DFT results

compound & space group & case & experiment & functional & remark & result \\
\hline
MoPt2 & Immm & -0.8% biaxial strain in the (100) plane & - & MEAM (force field) & without LO-TO splitting & maximum zone-center phonon frequency (no LO-TO splitting) 227 cm⁻¹ \\
CoSi(BO3)2 & R-3, rhombohedral & - & - & r2SCAN+U & - & fully spin-polarised energy range at the top of the valence band 0.18 eV; opposite-spin conduction band edge above the CBM 2.26 eV \\
Au7Co & Fm-3m, cubic & on the lattice of Ir7Co & - & BLYP & - & magnetic moment per atom 0.14 μB per atom \\
TiRuAl4 & Cmmm, orthorhombic & - & - & HSE06 & - & mean atomic volume 18.1 Å3/atom \\
Rb3La2NpSe6 & C2/m & - & - & r2SCAN+rVV10 shifted to the HSE06 gap & - & calculated optical absorption onset relative to Eg 0.25 eV; direct optical absorption onset E_onset at 10 μm⁻¹ 3.99 eV; direct absorption coefficient at 589 nm 0.00 per μm; limiting efficiency of a 0.5-micrometre-thick solar cell based on the direct absorption spectrum 13.6 % \\
Na3Ba7Pt2 & Cmmm & - & - & r²SCAN & - & width of the hyperbolic region 0.00 eV; mean imaginary part of the interband dielectric function from 800 to 2500 nm 23 \\
BaSi2P2 & P42mc, tetragonal & - & - & r2SCAN + SOC & The undoped crystal's own electrons and holes change the coefficient by 10 μV/K or more up to 10¹⁸ per cm³ at 900 K, and the second set's often at heavier doping and lower temperature too. Those values hang on the gap, and on giving electrons and holes the same relaxation time. r2SCAN usually makes a gap too narrow. HSE06 gives these bands a gap of 1.33 eV & intrinsic thermopower at 600 K with a scattering rate proportional to the density of states 733 μV/K; intrinsic thermopower at 900 K with a scattering rate proportional to the density of states 488 μV/K \\
rock-salt magnesium oxide & - & - & electronic permittivity = 2.95 (table mostly at 300 K) & HSE06 & - & high-frequency relative permittivity 2.97; lowest optical phonon frequency at Γ 393 cm⁻¹; max. Gamma-point phonon frequency (incl. LO/TO splitting) 722 cm⁻¹ \\
silver thioarsenate & Pmn21, orthorhombic & at 0.5 GPa & - & SCAN+rVV10 & - & calculated band-gap energy 0.80 eV \\
K2BaCd2H8 & R-3m, rhombohedral & - & - & HSE06 & - & calculated band-gap energy 4.41 eV \\
Nb4CN3 & Pm, monoclinic & - & - & rVV10 & - & DOS near EF (about ±0.2 eV) 0.487 states/eV per atom \\
NbS2Cl2 & C2/m, monoclinic & - & - & r2SCAN+rVV10 & - & K0 31 GPa \\
YScAl & Cmcm, orthorhombic & - & - & r²SCAN & - & second-order elastic constant C44 23.3 GPa; second-order elastic constant C55 66.9 GPa; second-order elastic constant C66 62.7 GPa \\
La2Pd2Pt4Si & I4/mmm, tetragonal & - & - & r²SCAN & - & E_form -1.01 eV/atom \\
K3BP2 & C2/c, monoclinic & - & - & r2SCAN+rVV10 & - & average net Bader charge per K atom 0.78 e; average net Bader charge per B atom -1.18 e; average net Bader charge per P atom -0.59 e \\
GdNi9In2 & P4/mbm, tetragonal & - & - & r²SCAN & - & average net Bader charge per Gd atom 1.59 e; average net Bader charge per Ni atom -0.27 e; average net Bader charge per In atom 0.40 e \\
Zr6Ag3Al2In & Cmmm & - & - & r2SCAN+rVV10 & - & mean atomic volume 19.6 Å3/atom \\
NbVNi14 & P4/mmm, tetragonal & - & - & r²SCAN & - & magnetic moment per atom 0.29 μB per atom \\
CaMg9Zn3 & C2/m & - & - & r²SCAN & - & resistivity × MFP, worst axis 17.5 ×10⁻¹⁶ Ω m² \\
SrLa2PtO6 & P21/c & - & - & r²SCAN & - & energy above hull (E_hull) 38 meV/atom; cohesive energy (E_coh) 5.92 eV/atom; crystallographic density Dx 7.45 g/cm³; formation energy E_f calculated with spin–orbit coupling (SOC) -2.692 eV/atom \\
BeZnGe2As4 & I-42m, tetragonal & Zn-site vacancy (V_Zn) & - & r2SCAN with HSE06 band edges & - & (0/−1) thermodynamic transition level above the valence band edge 0.11 eV; (0/−1) thermodynamic transition level below the conduction band edge 0.36 eV; (−1/−2) thermodynamic transition level above the valence band edge 0.40 eV; (−1/−2) thermodynamic transition level below the conduction band edge 0.06 eV \\
Ba2AgScO4 & P4/mmm, tetragonal & negative charge carriers (e⁻) & - & r2SCAN + SOC & - & S (300 K, doping 1e+18 cm⁻³) -629 μV/K; S (300 K, doping 1e+19 cm⁻³) -431 μV/K; S (300 K, doping 1e+20 cm⁻³) -238 μV/K; S (300 K, doping 1e+21 cm⁻³) -73 μV/K \\
HfPdPt & P-3m1, trigonal & - & - & r²SCAN & - & λ at the reflectance dip 600 nm; reflectance at the dip minimum 45 % \\
Ba3RuO6 & C2/m, monoclinic & - & - & GW (G0W0@HSE06) & - & calculated lowest direct bandgap 1.64 eV; QP weight at the VBM 0.73; QP weight at the CBM 0.75 \\